Ca6VO8 (Fm-3m) was studied in r2SCAN+U, where its unit cell volume equals 829.2 Å³ and its number of atoms in the cell equals 60.

SrCa(OH)2Cl2 (P3m1) was studied in r2SCAN meta-GGA, where its unit cell volume equals 137.5 Å³, its number of formula units Z equals 1 and its volume per atom equals 17.19 Å³.

Within DFT (PBEsol), V2SnO6 (C2/c) is found to have a unit cell volume (36 atoms) of 404.2 Å³.

manganese diantimonide (I4/mcm) was studied in HSE06 hybrid DFT, where its unit cell volume equals 275.5 Å³, its number of atoms in the cell equals 12 and its volume per atom equals 22.96 Å³.

Ce2PdZnO6 (R-3) was studied in MACE-MPA-0+D3(BJ) (machine-learned potential), where its unit cell volume (hexagonal axes) equals 387.3 Å³ and its number of formula units Z equals 3.

Within r2SCAN meta-GGA, La2AsSb (P4/mmm) is found to have a unit cell volume of 130.6 Å³, a number of formula units Z of 1 and a volume per atom of 32.66 Å³.

RbCdP (I41md) was studied in HSEsol, where its unit cell volume equals 329.5 Å³ and its number of formula units Z equals 4.

Sr2HfTiO6 (P4/mmm) was studied in DFT (PBE), where its unit cell volume equals 132.1 Å³ and its number of formula units Z equals 1.

Within r2SCAN meta-GGA, La2Mg3Ni2Zn (Cm) is found to have a unit cell volume of 338.7 Å³ and a number of formula units Z of 2.

Within DFT (PBE), SnGe (P63mc) is found to have a unit cell volume of 119.8 Å³ and a number of formula units Z of 2.

Ag4SnSb (P4/mmm) was studied in DFT (PBEsol), where its unit cell volume equals 117.0 Å³ and its number of atoms in the cell equals 6.

Within r2SCAN meta-GGA, HfTa3Ni2 (Fmm2) is found to have a unit cell volume (24 atoms) of 381.6 Å³ and a volume per atom of 15.90 Å³.